Calculated properties

With r2SCAN+D3(BJ), we obtain for V₂WS₂Se₄ (space group Cm, #8) a mean distance from the V site to its 6 nearest neighbours of 2.432 Å.